First-principles data

When CdHg5Te6 [P31m] is calculated with SevenNet-l3i5 (machine-learned potential), the formation energy is -0.22 eV per atom.

We ran DFT (r2SCAN) on MgZr3Ir2NiIn2 [Amm2] and found that its formation energy is -0.65 eV per atom.

When LiCu2O3 [Pmmn] is calculated with DFT (r2SCAN), the formation energy is -1.08 eV per atom.

When LaZnGe2 [P21/m] is calculated with SOGGA (remark: doubtful: it includes the strain energy of another functional's geometry), the formation energy is -0.61 eV per atom.

When Cu3AgCl4 [I-42m] is calculated with PBEsol+D3, the formation energy is -0.42 eV per atom.

We ran SevenNet-0 (machine-learned potential) on CrMo2Ru6Si3 [Immm] and found that its formation energy is -0.36 eV per atom.

We ran r2SCAN+rVV10 on C18H13Br2Cl [C2] and found that its formation energy is -0.01 eV per atom.

We ran r2SCAN+U on ZnNi7Fe16O32 [P1] and found that its formation energy is -1.61 eV per atom.

We ran r2SCAN+U on Ni2InGaO5 [Pbam] and found that its formation energy is -1.62 eV per atom.

We ran r2SCAN+rVV10 on MnTeSe4 [P2/m] and found that its formation energy is -0.30 eV per atom.

We ran DFT (r2SCAN) on NaLiMgSe2 [P3m1] and found that its formation energy is -1.43 eV per atom.

We ran DFT (r2SCAN) on Cu3AlGa2Te6 [Cm] (Cm order with 40% unlike pairs) and found that its formation energy is -0.31 eV per atom.

We ran DFT (r2SCAN) on CuNbO3 [R-3c] and found that its formation energy is -2.10 eV per atom.

We ran DFT (r2SCAN) on GeSnS2 [Amm2] (remark: doubtful: it includes the strain energy of another functional's geometry) and found that its formation energy is -0.31 eV per atom.

We ran r2SCAN+U on Ce2SiO4Te [Pbcm] and found that its formation energy is -3.28 eV per atom.

When Ti4GeSbN2 [P-6m2] is calculated with DFT (r2SCAN), the formation energy is -1.19 eV per atom.

We ran PET-OMat-S (machine-learned potential) on LaPd2Al [R-3m] and found that its formation energy is -0.89 eV per atom.

When C14H12N4O3 [P-1] is calculated with r2SCAN+rVV10, the formation energy is -0.17 eV per atom.

We ran DFT (PBEsol) on FrK2TaO4 [I-42m] and found that its formation energy is -2.25 eV per atom.

We ran r2SCAN+rVV10 on PbZrTi2O7 [P2_1/m] (remark: doubtful: it includes the strain energy of another functional's geometry) and found that its formation energy is -3.14 eV per atom.

When Mn2Au8Zn [C2/m] is calculated with DFT (r2SCAN), the formation energy is -0.20 eV per atom.

We ran RPA@r2SCAN on V2GaC [P6_3/mmc] and found that its formation energy is -0.56 eV per atom.

We ran DFT (r2SCAN) on SrCaLa2In4 [R-3m] and found that its formation energy is -0.59 eV per atom.

We ran vdW-DF-cx on HfSTe [R-3m] (remark: doubtful: it includes the strain energy of another functional's geometry) and found that its formation energy is -1.34 eV per atom.

We ran DFT (r2SCAN) on Ag2GeO3 [P2_12_12_1] and found that its formation energy is -0.98 eV per atom.

We ran r2SCAN+rVV10 on Tl3AsS4 [Pnma] and found that its formation energy is -0.38 eV per atom.

We ran DFT (r2SCAN) on Pu2Ga [P6_3/mmc] and found that its formation energy is -0.41 eV per atom.

We ran mBEEF on LiYRhSb [F-43m] and found that its formation energy is -0.98 eV per atom.

When C6H8Cl2O4Pb2 [P2_1/c] is calculated with r2SCAN+rVV10, the formation energy is -0.72 eV per atom.

When Ba3NpTi2O9 [P-3m1] is calculated with r2SCAN+U, the formation energy is -3.40 eV per atom.

We ran r2SCAN+rVV10 on Y7CoI12 [R-3] and found that its formation energy is -1.41 eV per atom.

When Ra2YCu2CoO7 [Pmmm] is calculated with r2SCAN+U, the formation energy is -2.11 eV per atom.